Lu₂IrAu [P4/mmm] / r2SCAN+rVV10 / net magnetic moment per formula unit 0.00 μB